Computed values

| Compound | Space group | Theory | Volume [Å^3/atom] |
|---|---|---|---|
| gold sulfide Au4S | P-1 | r2SCAN+rVV10 | 19 |